When thorium diselenide [Pnma, No. 62] (at 300 K) is calculated with r2SCAN+rVV10, the lattice thermal conductivity along the a axis is 1.8 W m-1 K-1, the κ_L,b is 1.5 W m-1 K-1 and the κ_L along c is 1.6 W m-1 K-1.